Simulation summary

Calculations on PbCdZnCl6 in P-31c with r2SCAN+rVV10 yield a mean Pb Bader volume of 24.3 Å³, a mean Cd Bader volume of 15.7 Å³, a mean Zn Bader volume of 10.3 Å³ and a mean Cl Bader volume of 29.6 Å³.